Ca4SiN4 (P-1) by r2SCAN => electron effective mass m<sub>n</sub>* (density of states) 0.49 m_e, effective density of states for electrons at T = 300 K 8.6e+18 cm^-3, energy separation to the next conduction band 0.54 eV, valence-band hole effective mass 1.9 m_e, hole density-of-states effective mass 4.1 m_e, N<sub>V</sub> (300 K) 2.1e+20 cm^-3
Ca2V2O7 (P-1), -1% biaxial strain in the (001) plane by r2SCAN => strain energy per atom 1.453 meV atom⁻¹, mean biaxial stress (tension positive) -1.801 GPa
Zr<sub>2</sub>TiInN (P4/mmm) by r2SCAN => stiffness coefficient c<sub>11</sub> 234 GPa, stiffness coefficient c<sub>12</sub> 113 GPa, stiffness coefficient c<sub>13</sub> 91.4 GPa, stiffness coefficient c<sub>33</sub> 292 GPa, stiffness coefficient c<sub>44</sub> 81.9 GPa, stiffness coefficient c<sub>66</sub> 14.2 GPa
Bi2(SeO3)3 (P21/c), at 300 K by r2SCAN => lattice thermal conductivity 0.96 W m-1 K-1, isotopically pure lattice thermal conductivity 0.96 W m-1 K-1, lattice thermal conductivity κ<sub>L</sub> for 100 nm grains 0.84 W m-1 K-1, lattice thermal diffusivity (D<sub>lat</sub>) 0.46 mm²/s, isochoric volumetric heat capacity 2.09 MJ/(m³ K), heat-capacity-weighted anharmonic linewidth (% of frequency) 3.8